## wurtzite BeSe
PBEsol results
unit cell volume (Z = 2): 67.76 Å³

## CdHg3S4 (space group P-43m)
MACE-MPA-0+D3(BJ) (machine-learned potential) results
unit cell volume: 207.1 Å³
number of formula units Z: 1

## Ti6MoFe (space group Fmmm)
r²SCAN results
volume of the unit cell (32 atoms): 505.9 Å³
volume per atom: 15.81 Å³

## SiSe2 (space group I-42d)
PET-MAD-S 1.6 (machine-learned potential) results
cell volume V (12 atoms): 313.8 Å³

## TaN (space group P63/mmc)
SevenNet-l3i5 (machine-learned potential) results
volume of the conventional unit cell (4 atoms): 43.71 Å³

## Mg8Pt4B (space group Fd-3m)
r²SCAN results
unit cell volume (Z = 8): 1835 Å³

## NbTiN2 (space group P-6m2)
LDA results
conventional cell volume: 38.84 Å³
number of formula units Z: 1

## matlockite-type SrFCl
r²SCAN results
cell volume V: 119.0 Å³
number of formula units Z: 2

## Mg2Ta2O7 (space group C2/m)
PBEsol results
cell volume: 298.0 Å³
number of formula units Z: 2

## Sr3Mg4La (space group P4/mmm)
PBEsol results
cell volume (Z = 1): 269.6 Å³

## Fe(OH)Cl (space group P63mc)
r²SCAN+rVV10 results
cell volume: 101.6 Å³
number of formula units Z: 2
volume per atom: 12.70 Å³

## Cs3La2CeSe6 (space group C2/m)
r²SCAN+rVV10 results
cell volume V: 851.3 Å³
number of formula units Z: 2